orthorhombic Mo1 Nb1 W2 (010) (space group #71), 4.5 Å thin film
functional: MS0
mean density of states in a window of roughly ±0.2 eV centred on E_F: 1.227 states/eV per atom

novgorodovaite (Ca2(C2O4)Cl2·2H2O)
functional: r²SCAN
bulk/shear modulus ratio: 1.78
longitudinal acoustic velocity: 5.90 km s⁻¹
transverse sound velocity: 3.34 km s⁻¹
Debye velocity: 3.72 km s⁻¹
characteristic Debye temperature Θ: 487 K
minimum lattice thermal conductivity: 1.4 W/m-K

tetragonal Al2 C1 Te1 (space group #122)
functional: r²SCAN
computed direct band gap: 1.08 eV

rhombohedral Ni9 Sc2 Sr1 (space group #166)
functional: r2SCAN with spin–orbit coupling
magnetocrystalline anisotropy coefficient: -0.13 MJ/m³
spin contribution to the magnetization: 0.16 T

rhombohedral Sn4 V6 Zr1 (space group #166)
functional: r²SCAN
net spin moment with SOC: 0.36 μB per formula unit

trigonal C2 Cs2 Pt1 (space group #164), holes
functional: HSE06 with spin–orbit coupling
(PF/τ)_max (300 K): 56 ×10¹⁰ W/(m K² s)
(PF/τ)_max (600 K): 79 ×10¹⁰ W/(m K² s)
(PF/τ)_max (900 K): 97 ×10¹⁰ W/(m K² s)

atokite (Pd3Sn), ε_biax = +1.5% in the (111) plane, all other strains zero
functional: SG4
remark: without LO-TO splitting
maximum zone-center phonon frequency (no LO-TO splitting): 196 cm^-1

Co2Pd3Pt (space group C2/m)
functional: r2SCAN with spin–orbit coupling
magnetocrystalline anisotropy coefficient: 4.12 MJ/m³
anisotropy field B_a: 13 T
hardness parameter κ: 2.94
theoretical maximum energy product: 119 kJ/m³
spin contribution to the magnetization: 0.77 T

tetragonal Ag1 Cu1 In2 S4 (space group #121), at T = 300 K
functional: r²SCAN
phononic part of the thermal conductivity for heat flow along the crystallographic a axis: 2.9 W/m-K
lattice thermal conductivity κ_l in the b direction: 2.9 W/m-K
lattice thermal conductivity κ_l in the c direction: 2.4 W/m-K

monoclinic Ga2 Te3 (010) (space group #9)
functional: band alignment in G0W0 (on r2SCAN's bands)
E_vac − E_VBM (G0W0, lowest-energy surface): 5.70 eV
surface G0W0 electron affinity: 4.11 eV

orthorhombic Cu1 Mg3 Zn2 (space group #65), using the Mg3Au2Cu cell parameters
functional: GGA-PBEsol
mean density of states in a window of roughly ±0.2 eV centred on E_F: 0.294 states/eV per atom

TaMo3Ga2C2 (space group P3m1)
functional: r²SCAN
unscreened Drude plasma frequency ħω_p: 4.65 eV
lowest bare plasma energy over all polarisations: 2.57 eV
lowest-energy plasmon: 22.38 eV
fraction of incident sunlight absorbed by an opaque specimen: 43 %
luminous transmittance of a 10 nm thick film: 30 %
hyperbolic window width: 0.00 eV